Computed values

Task: estimate the r2SCAN result for Zr$_{5}$RuSb$_{3}$ (P6$_{3}$/mcm).
Answer: volume of the unit cell (18 atoms) 383.8 Å³

Task: estimate the LDA result for In$_{2}$AlP$_{3}$ (P3m1).
Answer: volume of the unit cell (Z = 1) 138.3 Å³ and volume per atom 23.05 Å³

Q: What does r2SCAN+rVV10 give for ZrTiN2Cl2 (Pmm2)?
A: The volume of the unit cell is 108.5 Å³ and the number of formula units Z is 1.

Task: estimate the PBEsol result for Si$_{5}$CGe$_{4}$ (R3m).
Answer: volume of the unit cell (hexagonal axes, Z = 3) 569.3 Å³

Task: estimate the PBEsol result for LuTbTe$_{2}$ (R-3m).
Answer: volume of the unit cell (hexagonal axes, 12 atoms) 331.2 Å³ and volume per atom 27.60 Å³

Q: What does r2SCAN give for Mg$_{2}$In$_{8}$Sn (P4/mmm)?
A: The volume of the unit cell (11 atoms) is 283.7 Å³ and the volume per atom is 25.79 Å³.

Task: estimate the r2SCAN result for TaNbAsP (Imm2).
Answer: volume of the unit cell (8 atoms) 133.1 Å³ and volume per atom 16.64 Å³

Task: estimate the r2SCAN result for TaMo$_{2}$C (I4/mmm).
Answer: volume of the unit cell 110.2 Å³ and number of atoms in the cell 8

Q: What does r2SCAN+rVV10 give for KLi$_{2}$CuI$_{4}$ (I-42m)?
A: The volume of the unit cell (16 atoms) is 512.8 Å³.

Task: estimate the PET-OMAD-S (machine-learned potential) result for Si$_{3}$CGe$_{2}$ (P3m1).
Answer: volume of the unit cell 103.1 Å³ and number of formula units Z 1

Q: What does HSE06 give for CuAl (Amm2)?
A: The volume of the unit cell (Z = 6) is 179.7 Å³ and the volume per atom is 14.98 Å³.

Task: estimate the r2SCAN+rVV10 result for C17H26N2O9 (P1).
Answer: volume of the unit cell 462.2 Å³ and number of formula units Z 1

Task: estimate the PET-OMAD-S (machine-learned potential) result for Ag$_{2}$Cl (P-3m1).
Answer: volume of the unit cell 55.33 Å³ and number of atoms in the cell 3

Q: What does PET-OMAD-S (machine-learned potential) give for trigonal Mg$_{3}$As$_{2}$?
A: The volume of the unit cell (Z = 1) is 104.9 Å³.

Q: What does PET-MAD-S 1.6+D3(BJ) (machine-learned potential) give for BaCa2Sb2 (P-3m1)?
A: The volume of the unit cell is 191.2 Å³ and the number of atoms in the cell is 5.

Task: estimate the PBEsol result for TiAg$_{3}$ (Fm-3m).
Answer: volume of the unit cell (Z = 4) 263.0 Å³

Q: What does r2SCAN+D4 give for ZrNbTe$_{4}$ (P2/m)?
A: The volume of the unit cell is 174.7 Å³, the number of atoms in the cell is 6 and the volume per atom is 29.11 Å³.

Task: estimate the r2SCAN+rVV10 result for Hf10Ta2Be4HgSi8Te4 (C2/m).
Answer: volume of the unit cell 1095 Å³, number of atoms in the cell 58 and volume per atom 18.88 Å³

Task: estimate the r2SCAN result for Er(ClO$_{4}$)$_{3}$·H$_{2}$O (P-1).
Answer: volume of the unit cell (Z = 2) 472.0 Å³

Task: estimate the r2SCAN+rVV10 result for Tl$_{3}$SeCl (Cmcm).
Answer: volume of the unit cell (20 atoms) 645.8 Å³

Task: estimate the MACE-MPA-0 (machine-learned potential) result for rhombohedral GeTe.
Answer: volume of the unit cell (hexagonal axes, Z = 3) 171.5 Å³

Task: estimate the r2SCAN+SOC result for Nb3MoCN2 (Imm2).
Answer: volume of the unit cell 165.6 Å³, number of atoms in the cell 14 and volume per atom 11.83 Å³

Q: What does PBEsol give for BaGe6N8 (Imm2)?
A: The volume of the unit cell is 413.5 Å³ and the number of atoms in the cell is 30.

Q: What does PBEsol give for Sr$_{2}$AlTe$_{4}$ (P2$_{1}$/m)?
A: The volume of the unit cell is 453.3 Å³, the number of atoms in the cell is 14 and the volume per atom is 32.38 Å³.

Task: estimate the HSE06+D3 result for CH$_{2}$ClF (P2$_{1}$) (remark: doubtful: two programs disagree under rVV10).
Answer: volume of the unit cell 139.4 Å³ and number of formula units Z 2

Task: estimate the r2SCAN result for CaAl$_{2}$Si$_{2}$O$_{8}$ (P-4).
Answer: volume of the unit cell (Z = 1) 180.8 Å³

Task: estimate the PBE result for HfCu (P21/m).
Answer: volume of the unit cell (4 atoms) 68.84 Å³ and volume per atom 17.21 Å³

Task: estimate the PBE+D3(BJ) result for SnPbI$_{4}$ (P2/m).
Answer: volume of the unit cell (6 atoms) 246.0 Å³

Q: What does r2SCAN+rVV10 give for RbKSn$_{2}$O$_{3}$ (R-3m)?
A: The volume of the unit cell (hexagonal axes, 21 atoms) is 457.2 Å³.

Task: estimate the PET-OMAD-S (machine-learned potential) result for Hf2Pd3Pt3 (Fmmm).
Answer: volume of the unit cell 499.5 Å³ and number of atoms in the cell 32

Task: estimate the r2SCAN+rVV10 result for Sn$_{2}$PtS$_{6}$ (P-3m1).
Answer: volume of the unit cell 194.3 Å³ and number of formula units Z 1

Q: What does LDA give for ScGe2InTe5 (P3m1)?
A: The volume of the unit cell is 245.9 Å³ and the number of atoms in the cell is 9.